Simulation summary

formula, space group, theory, result
orthorhombic CsPbInSe3, "Cmcm, No. 63", r²SCAN+rVV10, nearest neighbours (In–Se) 2.55 Å; nearest neighbours (Pb–Se) 3.07 Å; nearest neighbours (Cs–Se) 3.63 Å
Ce2RhIr3Si4, P-4m2, r²SCAN, nearest neighbours (Ir–Si) 2.40 Å; nearest neighbours (Rh–Si) 2.43 Å; nearest neighbours (Ce–Ir) 3.16 Å
rhombohedral Hf2Mn3Ga, "R-3m, No. 166", r²SCAN, nearest neighbours (Mn–Ga) 2.58 Å; nearest neighbours (Hf–Mn) 3.00 Å
tetragonal NaGa4, "I4/mmm, No. 139", r²SCAN, nearest neighbours (Ga–Ga) 2.47 Å; nearest neighbours (Na–Ga) 3.21 Å
tetragonal CaCo2AsP, "I4mm, No. 107", r²SCAN, nearest neighbours (Co–P) 2.20 Å; nearest neighbours (Co–As) 2.32 Å; nearest neighbours (Ca–As) 3.06 Å
NiSe2Cl, C2/m, r²SCAN+rVV10, nearest neighbours (Ni–Cl) 2.24 Å; nearest neighbours (Ni–Se) 2.33 Å; nearest neighbours (Se–Se) 2.35 Å
Sr2ZnO2BrCl, I4mm, r²SCAN, nearest neighbours (Zn–O) 2.04 Å; nearest neighbours (Sr–O) 2.59 Å; nearest neighbours (Zn–Cl) 2.71 Å; nearest neighbours (Zn–Br) 3.04 Å
monoclinic Sr3Zn2Sn4, "C2/m, No. 12", r²SCAN, nearest neighbours (Zn–Sn) 2.73 Å; nearest neighbours (Sr–Zn) 3.28 Å; nearest neighbours (Sr–Sn) 3.39 Å
monoclinic Fr2Te2Se3, "C2/m, No. 12", r²SCAN+rVV10, nearest neighbours (Te–Se) 2.79 Å; nearest neighbours (Fr–Se) 3.66 Å
Ba2Au6GaGe, Immm, r²SCAN, nearest neighbours (Au–Ga) 2.52 Å; nearest neighbours (Au–Ge) 2.53 Å; nearest neighbours (Ba–Au) 3.52 Å
tetragonal NiPdZn6, "P4/mmm, No. 123", r²SCAN, nearest neighbours (Ni–Zn) 2.60 Å; nearest neighbours (Zn–Zn) 2.60 Å; nearest neighbours (Pd–Zn) 2.66 Å
NaIO3, Pnma, r²SCAN, nearest neighbours (I–O) 1.81 Å; nearest neighbours (Na–O) 2.37 Å
tetragonal Ti2WSn, "P4/mmm, No. 123", r²SCAN, nearest neighbours (Ti–Sn) 2.82 Å; nearest neighbours (Ti–W) 2.82 Å
tetragonal Y2AgZn4Ga3, "P-4m2, No. 115", r²SCAN, nearest neighbours (Zn–Ga) 2.38 Å; nearest neighbours (Ag–Zn) 2.55 Å; nearest neighbours (Y–Ga) 3.15 Å
BaSrGaGe, Amm2, r²SCAN, nearest neighbours (Ga–Ge) 2.65 Å; nearest neighbours (Sr–Ga) 3.35 Å; nearest neighbours (Ba–Ge) 3.41 Å
cubic Zn2In, "Fd-3m, No. 227", r²SCAN, nearest neighbours (Zn–Zn) 2.68 Å; nearest neighbours (Zn–In) 3.14 Å
trigonal HoCrTeO6, "P-31c, No. 163", r²SCAN+U, nearest neighbours (Te–O) 1.93 Å; nearest neighbours (Cr–O) 1.99 Å; nearest neighbours (Ho–O) 2.28 Å
CaSc4Te6, Cmcm, r²SCAN+rVV10, nearest neighbours (Sc–Te) 2.88 Å; nearest neighbours (Ca–Te) 3.12 Å
orthorhombic Rb2SiAs2, "Ibam, No. 72", r²SCAN+rVV10, nearest neighbours (Si–As) 2.38 Å; nearest neighbours (Rb–As) 3.50 Å
triclinic Rb2HgGa2Cl6, "P-1, No. 2", r²SCAN+rVV10, nearest neighbours (Ga–Cl) 2.22 Å; nearest neighbours (Rb–Cl) 3.30 Å; nearest neighbours (Hg–Cl) 3.35 Å
monoclinic Tl3TmSc2Se6, "C2/m, No. 12", r²SCAN+rVV10, nearest neighbours (Sc–Se) 2.72 Å; nearest neighbours (Tm–Se) 2.80 Å; nearest neighbours (Tl–Se) 3.23 Å
LuIn(BO3)2, R-3, r²SCAN, nearest neighbours (B–O) 1.38 Å; nearest neighbours (In–O) 2.17 Å; nearest neighbours (Lu–O) 2.23 Å
Cs2Li3Br5, C2/m, r²SCAN+rVV10, nearest neighbours (Li–Br) 2.48 Å; nearest neighbours (Cs–Br) 3.56 Å
Sr3TiNb2O9, P-3m1, r²SCAN+U, nearest neighbours (Ti–O) 1.98 Å; nearest neighbours (Nb–O) 2.00 Å; nearest neighbours (Sr–O) 2.80 Å